Simulation summary

1. MoCo2Zn (Fm-3m): r2SCAN unscreened plasma energy of free electrons 2.72 eV, lowest plasmon 16.44 eV, sunlight absorbed by an opaque piece 38 %, daylight through a 10 nm film 7 %, mean interband ε2 from 800 to 2500 nm 25
2. ordered ZnSnAs1.5P0.5 (#5), Sn-site Al: HSE06 transition level above valence band (0/-1) 0.02 eV, transition level below conduction band (0/-1) 0.95 eV
3. Ga3Zn2Sr2 (#12): r2SCAN shear modulus 22.7 GPa, Young's modulus 58.0 GPa, Poisson ratio 0.28, density 5.02 g/cm³, hydrostatic bulk modulus 42.5 GPa, universal anisotropy index 0.93
4. A15 PtMo3 (#223), Pt-site Ni, 1 out of 8: vdW-DF-cx density of states within about 0.4 eV of the Fermi level 1.017 states/eV per atom
5. Cu2Ba3O4F2 (#139): r2SCAN (remark: may be too low, without LO-TO splitting) highest phonon frequency 507 cm-1
6. Ce2CsSe5 (#63): r2SCAN+rVV10 spin polarisation of current 89 %
7. In4La5 (#12): r2SCAN mean Bader charge (La) 1.18 e, mean Bader charge (In) -1.47 e
8. double perovskite MnNiLu2O6: r2SCAN+U highest phonon frequency 673 cm-1, highest longitudinal phonon frequency at gamma 662 cm-1, mean phonon frequency 353 cm-1, Debye temperature of the mean phonon frequency 678 K, widest phonon gap 0 cm-1, zero point energy 65.7 meV/atom
9. Hf3Si2 (P4/mbm): r2SCAN phonon-limited resistivity at 300 K 35.0 μΩ cm
10. Co2IrTi3 (#164): PBEsol formation energy -0.58 eV per atom
11. C3H5AuClN (#11): r2SCAN+D3(BJ) hole mass (harmonic mean over directions) 3.358 m_e
12. InAgSe2O8 (#12), O-site S (site 2 of 3), 1 out of 32: SevenNet-0 (machine-learned potential) substitution energy 1.31 eV
13. FeCu2GeSe4 (#121), Cu–Fe antisite pair, charge: 0: r2SCAN energy to exchange two nearby atoms 0.25 eV
14. ZnSc8 (#139): r2SCAN formation energy 0.03 eV per atom
15. CaLaNpO6 (P-31c): r2SCAN shifted to the HSE06 gap refractive index at long wavelengths 2.06, electronic permittivity 4.24, refractive index at 589 nm 2.13, birefringence at long wavelengths 0.081, birefringence at 589 nm 0.085, Abbe number 19
16. AuVZr2N (#123): r2SCAN volume 15.9 Å³ per atom
17. ordered Sn0.1875Si0.3125Ge0.5 (#82), Si-site In (site 2 of 3), 1 out of 10: HSE06 calculated widest gap near the Fermi level 0.501 eV, calculated gap between filled and empty levels 0.000 eV
18. Al2Pd4Sc3 (#164): r2SCAN reflectance (450 nm) 38 %, reflectance (550 nm) 43 %, reflectance (633 nm) 53 %, reflectance (650 nm) 54 %
19. Ge2Ga2S5 (#164), -1.2% biaxial strain parallel to (0001): r2SCAN+rVV10 calculated band gap 0.00 eV
20. BiGaSr2Sb (#59): r2SCAN+rVV10 permittivity at 633 nm (ε1) 8.0, permittivity at 633 nm (ε2) 11
21. SnMgGe2O6 (#146): vdW-DF2 formation energy -1.89 eV per atom
22. AuRbSe2 (#127): SevenNet-l3i5 (machine-learned potential) elastic constant C44 5.71 GPa, highest zone-centre vibration of the computed cell 206.9 cm⁻¹, Poisson's ratio (Hill average) 0.359, longitudinal speed of sound in a polycrystal 2.019 km/s, transverse speed of sound in a polycrystal 0.947 km/s, elastic Debye temperature 100.9 K
23. WS2 (P63/mmc), Se migration by the vacancy mechanism, bulk 2H, on S's site, paired with a vacancy of S, charge 0: r2SCAN (remark: At the highest saddle the closed shell isn't the lowest electronic state; If the spin changes on the way, to 2 unpaired electrons, the barrier in r2SCAN could be as low as 3.18 eV; If the spin changes on the way, to 2 unpaired electrons, the barrier in HSE06 could be as low as 3.23 eV) migration barrier (within the (0 0 1) plane) 3.32 eV, top of the highest hop in which the guest moves 2.93 eV, upper bound on the migration barrier (in all three dimensions) 5.48 eV
24. FeLaGeSi (#11): r2SCAN nearest neighbours (Fe–Si) 2.34 Å, nearest neighbours (Fe–Ge) 2.47 Å, nearest neighbours (La–Si) 3.06 Å
25. KMgF3(110) [Pm-3m]/YInO3(11-20) [P63cm]: r2SCAN+rVV10 work of separation 0.651 J/m², shortest distance across 2.14 Å, interface dipole -0.104 eV
26. interfacial Sc_Ni in NiGe(010)/Ge(001), 1.55×10¹⁴ cm⁻²: HSE06 (remark: another sort of site lies lower; a lone dopant may differ; an idealized interface; the same calculation in r2SCAN failed its lab check) electron barrier 0.48 eV, hole barrier 0.27 eV
27. (1 0 -1)-oriented Ho3Sr2Se6 surface (#12): r2SCAN+rVV10 work function 2.66 eV
28. (0 0 1)-oriented BeGeAs2 surface (#92): r2SCAN surface energy 0.70 J/m²
29. BeRu2Ta (#225): r2SCAN mean Bader charge (Ta) 1.33 e, mean Bader charge (Ru) -1.36 e, mean Bader charge (Be) 1.39 e
30. Mo2BiO6 (#15): r2SCAN+rVV10 formation energy -1.96 eV per atom
31. Sc3In3Sn2GeAl3 (#2): PBEsol calculated band gap 0.00 eV
32. a-S50Te23Ge20Sb7: r2SCAN+rVV10 (remark: a learned potential made the glass) harmonic heat capacity (500 K) 0.352 J/(g K), harmonic heat capacity (600 K) 0.356 J/(g K)